Computed values

tetragonal CsLiTe (P4/nmm) by DFT-LDA -> volume per atom 32 Å3/atom